DFT results

At the r²SCAN level, Sr5Ag4In in P4/mmm shows a formation energy from the elements of -0.29 eV atom⁻¹.
At the r²SCAN level, CrCoIrPdPtZn3 in P4mm shows a formation energy from the elements of -0.36 eV atom⁻¹.
At the RPA@PBEsol level, Ir3Ni2Cu in P3m1 (remark: doubtful: it includes the strain energy of another functional's geometry) shows a formation energy from the elements of 0.08 eV atom⁻¹.
According to PBEsol, Nb5Sn3C in P63/mcm has a formation energy from the elements of -0.33 eV atom⁻¹.